{"compound": "vesignieite (BaCu₃V₂O₈(OH)₂)", "space_group": "C2/m", "method": "DFT-r2SCAN", "formation energy [eV per atom]": -1.86}
{"compound": "Cu₃Ag₂Zn₄", "space_group": "C2/m", "method": "DFT-r2SCAN", "formation energy [eV per atom]": -0.02}
{"compound": "SnTaMoS6", "space_group": "P3m1", "method": "MS-B86bl", "remark": "doubtful: it includes the strain energy of another functional's geometry", "formation energy [eV per atom]": -0.48}
{"compound": "Pb₂VO₂(SeO₃)₂Cl", "space_group": "P2₁", "method": "DFT (LDA)", "formation energy [eV per atom]": -1.59}
{"compound": "PdGa4", "space_group": "Ccce", "method": "DFT-r2SCAN", "remark": "doubtful", "formation energy [eV per atom]": -0.22}
{"compound": "Sr₂CaIn₂As₄", "space_group": "C2/m", "method": "r2SCAN+rVV10", "formation energy [eV per atom]": -1.00}
{"compound": "LaSc2NO2", "space_group": "P-3m1", "method": "DFT (LDA)", "formation energy [eV per atom]": -3.03}
{"compound": "Ba₃In₄Ge₂", "space_group": "C2/m", "method": "DFT-r2SCAN", "formation energy [eV per atom]": -0.61}
{"compound": "CuAuTa₂Se₅", "space_group": "P2₁/m", "system": "spin-restricted", "method": "r2SCAN+rVV10", "formation energy [eV per atom]": -0.65}
{"compound": "LiGaSi", "space_group": "F4̄3m", "method": "DFT (LDA)", "formation energy [eV per atom]": -0.22}
{"compound": "ScHfTi2N4", "space_group": "P2/m", "method": "optPBE-vdW", "remark": "doubtful: it includes the strain energy of another functional's geometry", "formation energy [eV per atom]": -1.93}
{"compound": "A15 niobium-germanium", "method": "PBE+D3", "formation energy [eV per atom]": -0.33}
{"compound": "SrMgAl₂", "space_group": "R3m", "method": "DFT-PBEsol", "formation energy [eV per atom]": -0.06}
{"compound": "Ba₃Sr₆Zn", "space_group": "P3̄m1", "method": "DFT-r2SCAN", "formation energy [eV per atom]": -0.02}
{"compound": "InGa3P3Bi", "space_group": "R3m", "method": "DFT (LDA)", "remark": "doubtful: it includes the strain energy of another functional's geometry", "formation energy [eV per atom]": -0.15}
{"compound": "Ag₂HgPbS₂Te₂", "space_group": "C2", "method": "DFT-r2SCAN", "formation energy [eV per atom]": -0.15}